## monoclinic AsTeS3 (space group P21/c)
r2SCAN+rVV10 results
remark: has imaginary modes; may be too low, without LO-TO splitting
phonon cutoff frequency: 368 1/cm

## hexagonal ZrMoN2 (space group P-6)
r²SCAN results
DOS within ~0.4 eV of EF: 0.197 states/eV per atom

## trigonal PbTiTeO6 (space group P-31c)
DD-r2SCANH with spin-orbit coupling results
calculated band gap: 3.32 eV

## orthorhombic Ge5Si4C (space group Imm2), biaxial ε∥ = +1%, (001) plane
WC results
DOS within ~0.2 eV of EF: 0.094 states/eV per atom